Simulation summary

r2SCAN+U gives RhNiCa2O6 [C2/m, no. 12] (remark: has imaginary modes; may be too low, without LO-TO splitting) a high-frequency edge of the phonon DOS of 703 cm⁻¹.